DFT results

Compound & Symmetry & Functional & Remark & Result \\
\hline
tetragonal AmFr$_{2}$F$_{8}$ & I4/mmm & r2SCAN & - & ⟨q$_{Bader}$⟩(Fr) 0.98 e; ⟨q$_{Bader}$⟩(Am) 2.92 e; ⟨q$_{Bader}$⟩(F) -0.61 e \\
Cs4Cu21Au15 & P-3m1 & r2SCAN+rVV10 & - & theoretical density 8.49 g/cm3; formation energy with respect to competing phases 116 meV/atom; E$_{coh}$ per atom 3.68 eV atom⁻¹; N(E$_{F}$) 0.40 per eV per atom \\
orthorhombic Al$_{5}$Ag$_{4}$La$_{2}$ & Fmmm & r2SCAN & - & orbital-resolved DOS at E$_{F}$ for La 5d (eV⁻¹ per La atom) 0.59; orbital-resolved DOS at E$_{F}$ for La 4f (eV⁻¹ per La atom) 0.092; orbital-resolved DOS at E$_{F}$ for Ag 4d (eV⁻¹ per Ag atom) 0.057; orbital-resolved DOS at E$_{F}$ for Al 3p (eV⁻¹ per Al atom) 0.32 \\
Cu3Ta on amorphous Al2O3 & - & r2SCAN & a learned potential made the glass & separated-electrode WF 4.156 eV; work of adhesion W$_{ad}$ for rigid separation 1.248 J/m^2 \\
V4SiTe4 & Pbam & r2SCAN+rVV10 & - & phonon free energy at 50 K 37 meV/atom; phonon free energy at 100 K 33 meV/atom; phonon free energy at 200 K 15 meV/atom; phonon free energy at 298 K -13 meV/atom; phonon free energy at 600 K -140 meV/atom; phonon free energy at 1000 K -368 meV/atom \\
orthorhombic Pa$_{2}$Pb$_{2}$O$_{7}$ & Cmmm & r2SCAN shifted to the HSE06 gap & - & n(0) 2.28; high-frequency dielectric constant 5.20; optical constant n at 589 nm 2.36; birefringence Δn at long wavelengths 0.129; optical anisotropy Δn (589 nm) 0.150; Abbe number V$_{d}$ 22 \\
Ba2HfSe2S2 & I4/mmm & rev-vdW-DF2 & - & enthalpy of formation -1.99 eV atom⁻¹ \\
Pm-3m LaAlO3(110) on F-43m BAs(110) & - & r2SCAN+rVV10 with HSE06 band edges & - & valence-band offset (LaAlO$_{3}$ minus BAs) -3.61 eV; conduction-band offset (LaAlO$_{3}$ minus BAs) -0.49 eV \\